Computed values

Task: estimate the r2SCAN result for RhNaF₄ [P2₁/c, #14].
Answer: EFG tensor eigenvalue Vzz for Na 2.27 ×10²¹ V/m², sodium electric field gradient (EFG) asymmetry parameter 0.53, size of the Na NMR quadrupolar coupling CQ 5.71 MHz, maximum sodium nuclear quadrupole resonance (NQR) frequency 2.99 MHz, EFG tensor eigenvalue Vzz for Rh -10.9 ×10²¹ V/m² and rhodium electric field gradient (EFG) asymmetry parameter 0.11